DFT results

Formula & Symmetry & System & Theory & Remark & Result \\
\hline
NbAuLi & Cmme, #67 & - & DFT (PBEsol) & - & electronic density of states near the Fermi level (within about 0.2 eV) 0.455 states/eV per atom \\
C$_6$H$_2$NF$_5$ & Cc, #9 & - & r2SCAN+rVV10 & - & ΔE$_{hull}$ 315 meV atom⁻¹; cohesive energy 5.02 eV per atom; ρ 2.13 g/cc \\
β′-TiCu$_4$ & - & - & DFT (PBEsol) & - & atomic volume 12.1 Å³ per atom \\
Ba$_3$In$_2$P$_4$ & C2/c, #15 & - & r2SCAN+rVV10 & - & effective mass of electrons 0.71 mₑ \\
Rb$_3$Sb$_2$Br$_9$ & P$\bar{3}$m1, #164 & - & r2SCAN+rVV10 shifted to the HSE06 gap & - & computed offset of the absorption onset above the band gap 0.04 eV; E$_{onset}$ (direct absorption, α = 10/μm) 2.69 eV; direct optical absorption coefficient α at λ = 589 nm 0.00 per μm; ideal solar cell efficiency for a 0.5 μm thick absorber with direct absorption only 14.4 % \\
La2Ni3PtGe4 & P-4m2 & - & DFT (r2SCAN) & - & free-carrier plasma frequency 4.27 eV; root-mean-square Fermi velocity 4.89 ×10⁵ m/s; ρλ 13.9 ×10⁻¹⁶ Ω m²; ω$_p$,min 3.38 eV; maximum plasma frequency 4.65 eV; ρ$_{0λ}$ along the best axis 11.7 ×10⁻¹⁶ Ω m² \\
K3USe4 & P2/c & - & r2SCAN+rVV10 & - & effective mass of electrons along the crystallographic c axis 20 mₑ \\
FeCoNi$_2$ & I4/mmm, #139 & - & r2SCAN + SOC & - & spin magnetization μ₀M 1.59 T \\
Al$_2$O$_3$ (alumina) & - & sodium diffusing interstitially, θ-phase, 1+ charge state & RPA+ on r2SCAN's orbitals & this method missed its lab check & ΔE$_m$ ([0 1 0] direction) 0.40 eV \\
CsCeSn$_2$Cl$_8$ & P$\bar{1}$, #2 & - & r2SCAN+U & - & ΔE to next VB (same spin) 0.83 eV; energy separation between the spin-up and spin-down valence-band maxima 0.82 eV \\
LaIrPoO$_6$ & P312, #149 & - & DFT (r2SCAN) & - & formation enthalpy -1.71 eV per atom \\
SrPd$_3$Ge$_2$ & Imma, #74 & - & DFT (r2SCAN) & - & Ge quadrupolar coupling constant C$_Q$ (absolute value) 33.0 MHz; highest Ge NQR frequency 5.42 MHz \\